| Crystal | Functional | Remark | Result |
|---|---|---|---|
| a-Sn₀.₆₅In₀.₂₄Zn₀.₁₁Ox | r2SCAN+rVV10 | a learned potential made the glass | harmonic heat capacity (500 K) 0.442 J/(g K); harmonic heat capacity (600 K) 0.456 J/(g K) |
| amorphous Fe67B28Hf5 | r2SCAN | a learned potential made the glass | harmonic heat capacity (100 K) 0.202 J/(g K); harmonic heat capacity (150 K) 0.295 J/(g K); harmonic heat capacity (200 K) 0.355 J/(g K); harmonic heat capacity (250 K) 0.395 J/(g K); harmonic heat capacity (300 K) 0.421 J/(g K); harmonic heat capacity (400 K) 0.453 J/(g K) |
| a-Sb₀.₄₈Te₀.₂₉Se₀.₂₃ | r2SCAN+rVV10 | a learned potential made the glass | harmonic heat capacity (500 K) 0.218 J/(g K); harmonic heat capacity (600 K) 0.218 J/(g K) |
| a-Al₀.₄₆Ba₀.₃₈Hf₀.₁₆O₁.₃₉ | r2SCAN+rVV10 | a learned potential made the glass | harmonic heat capacity (100 K) 0.179 J/(g K); harmonic heat capacity (150 K) 0.251 J/(g K); harmonic heat capacity (200 K) 0.307 J/(g K); harmonic heat capacity (250 K) 0.351 J/(g K); harmonic heat capacity (300 K) 0.385 J/(g K); harmonic heat capacity (400 K) 0.429 J/(g K) |
| a-Si₀.₅₇Al₀.₄₃O₁.₇₈ | r2SCAN+rVV10 | a learned potential made the glass | harmonic heat capacity (100 K) 0.259 J/(g K); harmonic heat capacity (150 K) 0.417 J/(g K); harmonic heat capacity (200 K) 0.552 J/(g K); harmonic heat capacity (250 K) 0.665 J/(g K); harmonic heat capacity (300 K) 0.758 J/(g K); harmonic heat capacity (400 K) 0.896 J/(g K) |
| a-Ge₀.₀₆Sb₀.₄Te₀.₅₄ | r2SCAN+rVV10 | a learned potential made the glass | harmonic heat capacity (500 K) 0.203 J/(g K); harmonic heat capacity (600 K) 0.203 J/(g K) |
| amorphous Ti80Nb20 oxide | r2SCAN+rVV10 | a learned potential made the glass | harmonic heat capacity (100 K) 0.228 J/(g K); harmonic heat capacity (150 K) 0.368 J/(g K); harmonic heat capacity (200 K) 0.478 J/(g K); harmonic heat capacity (250 K) 0.562 J/(g K); harmonic heat capacity (300 K) 0.624 J/(g K); harmonic heat capacity (400 K) 0.704 J/(g K) |
| a-Ti₀.₃₆Ge₀.₃₁Hf₀.₂₆La₀.₀₇O₁.₉₆ | r2SCAN+rVV10 | a learned potential made the glass | harmonic heat capacity (500 K) 0.509 J/(g K); harmonic heat capacity (600 K) 0.528 J/(g K) |
| Fe₀.₆₂B₀.₂₉C₀.₀₉ metallic glass | r2SCAN | a learned potential made the glass | harmonic heat capacity (100 K) 0.225 J/(g K); harmonic heat capacity (150 K) 0.340 J/(g K); harmonic heat capacity (200 K) 0.419 J/(g K); harmonic heat capacity (250 K) 0.475 J/(g K); harmonic heat capacity (300 K) 0.513 J/(g K); harmonic heat capacity (400 K) 0.561 J/(g K) |
| amorphous hafnium zirconium lanthanum magnesium oxynitride (Zr/(Hf+Zr+La+Mg) = 0.29, La/(Hf+Zr+La+Mg) = 0.21, Mg/(Hf+Zr+La+Mg) = 0.12, N/(N+O) = 0.4) | r2SCAN+rVV10 | a learned potential made the glass | harmonic heat capacity (500 K) 0.375 J/(g K); harmonic heat capacity (600 K) 0.387 J/(g K) |
| a-Zn₀.₇₅Si₀.₁₇Sn₀.₀₈O₁.₂₅ | r2SCAN+rVV10 | a learned potential made the glass | harmonic heat capacity (500 K) 0.596 J/(g K); harmonic heat capacity (600 K) 0.617 J/(g K) |
| Ni₀.₅W₀.₁₇B₀.₃₃ metallic glass | r2SCAN | a learned potential made the glass | harmonic heat capacity (500 K) 0.359 J/(g K); harmonic heat capacity (600 K) 0.367 J/(g K) |
| amorphous Si oxynitride with 85% N | r2SCAN+rVV10 | a learned potential made the glass | harmonic heat capacity (100 K) 0.160 J/(g K); harmonic heat capacity (150 K) 0.310 J/(g K); harmonic heat capacity (200 K) 0.452 J/(g K); harmonic heat capacity (250 K) 0.578 J/(g K); harmonic heat capacity (300 K) 0.686 J/(g K); harmonic heat capacity (400 K) 0.848 J/(g K) |
| a-Sn₀.₄₂In₀.₃₇Zn₀.₂₁Ox | r2SCAN+rVV10 | a learned potential made the glass | harmonic heat capacity (100 K) 0.170 J/(g K); harmonic heat capacity (150 K) 0.248 J/(g K); harmonic heat capacity (200 K) 0.307 J/(g K); harmonic heat capacity (250 K) 0.351 J/(g K); harmonic heat capacity (300 K) 0.383 J/(g K); harmonic heat capacity (400 K) 0.423 J/(g K) |
| amorphous Hf50Lu39Si11 oxynitride with 47% N | r2SCAN+rVV10 | a learned potential made the glass | harmonic heat capacity (500 K) 0.299 J/(g K); harmonic heat capacity (600 K) 0.309 J/(g K) |
| a-La₀.₅₇Ta₀.₃₇Ba₀.₀₆O₁.₈₄ | r2SCAN+rVV10 | a learned potential made the glass | harmonic heat capacity (100 K) 0.152 J/(g K); harmonic heat capacity (150 K) 0.212 J/(g K); harmonic heat capacity (200 K) 0.255 J/(g K); harmonic heat capacity (250 K) 0.286 J/(g K); harmonic heat capacity (300 K) 0.308 J/(g K); harmonic heat capacity (400 K) 0.336 J/(g K) |
| amorphous In51Ge26Si23 oxide | r2SCAN+rVV10 | a learned potential made the glass | harmonic heat capacity (500 K) 0.529 J/(g K); harmonic heat capacity (600 K) 0.551 J/(g K) |
| amorphous Al53B26Na12Si9 oxide | r2SCAN+rVV10 | a learned potential made the glass | harmonic heat capacity (500 K) 1.07 J/(g K); harmonic heat capacity (600 K) 1.13 J/(g K) |
| amorphous Ge36Se42S22 | r2SCAN+rVV10 | a learned potential made the glass | harmonic heat capacity (100 K) 0.230 J/(g K); harmonic heat capacity (150 K) 0.286 J/(g K); harmonic heat capacity (200 K) 0.318 J/(g K); harmonic heat capacity (250 K) 0.336 J/(g K); harmonic heat capacity (300 K) 0.347 J/(g K); harmonic heat capacity (400 K) 0.359 J/(g K) |
| a-As₀.₀₉Te₀.₄Se₀.₅₁ | r2SCAN+rVV10 | a learned potential made the glass | harmonic heat capacity (500 K) 0.251 J/(g K); harmonic heat capacity (600 K) 0.252 J/(g K) |
| amorphous silicon calcium barium oxynitride (Ca/(Si+Ca+Ba) = 0.24, Ba/(Si+Ca+Ba) = 0.06, N/(N+O) = 0.68) | r2SCAN+rVV10 | a learned potential made the glass | harmonic heat capacity (500 K) 0.816 J/(g K); harmonic heat capacity (600 K) 0.865 J/(g K) |
| amorphous Si78Al14B8 oxynitride with 14% N | r2SCAN+rVV10 | a learned potential made the glass | harmonic heat capacity (500 K) 0.987 J/(g K); harmonic heat capacity (600 K) 1.06 J/(g K) |
| amorphous silicon zirconium oxynitride (Zr/(Si+Zr) = 0.22, N/(N+O) = 0.35) | r2SCAN+rVV10 | a learned potential made the glass | harmonic heat capacity (500 K) 0.792 J/(g K); harmonic heat capacity (600 K) 0.842 J/(g K) |
| amorphous Ge39Ba37Si24 oxide | r2SCAN+rVV10 | a learned potential made the glass | harmonic heat capacity (500 K) 0.506 J/(g K); harmonic heat capacity (600 K) 0.527 J/(g K) |